Calculations on AgLaPd (space group Pnma, orthorhombic) with r²SCAN yield a resistivity at 300 K (a) of 29 μΩ cm, a resistivity at 300 K (b) of 23 μΩ cm and a resistivity at 300 K (c) of 39 μΩ cm.